Computed values

compound  symmetry  system  theory  calculated band gap [eV]
InGaB₅Sb₇  R3m, rhombohedral  -  HSE06 hybrid DFT  0.00
C₈H₁₂N₆NiO₂S₂  P2₁/c, monoclinic  -  HSE06 hybrid DFT  5.27
Pb₃Se₂At₂  C2/m, monoclinic  -  HSE06 hybrid DFT  1.54
double perovskite strontium aluminum niobate  -  under uniaxial strain of +1.2% in the [111] direction  r2SCAN meta-GGA  3.45
CsNbTeO₆  Imma, orthorhombic  -  DFT (PBEsol)  2.42
Ag₂GaSnSe₄  I4̄, tetragonal  -  r2SCAN+rVV10  0.00
Sc₄GeTe₄  P4₁, tetragonal  -  r2SCAN+rVV10  0.00
Sr3CrNb2O9  P-3m1  -  HSE06 hybrid DFT  0.00
Rb₂NaLiTe₂  P4̄m2, tetragonal  in the Cs₂NaLiTe₂ lattice  HSE06 hybrid DFT  2.78
Ca₂Bi₃  Immm, orthorhombic  -  r2SCAN-L  0.00
Fe5Al3  Im-3m  -  r2SCAN meta-GGA  0.00
SrNpZrO6  P-31c  -  HSE06 hybrid DFT  3.88
Sr₂CrO₃Br  P4/nmm, tetragonal  -  r2SCAN+U+rVV10  2.44
KCoO₂  R3̄m, rhombohedral  -  PBE0  4.77
NbTcS₄  Pm, monoclinic  -  HSE06+D3  0.94
NaCd₄As₃  R3̄m, rhombohedral  -  HSE06 hybrid DFT  0.07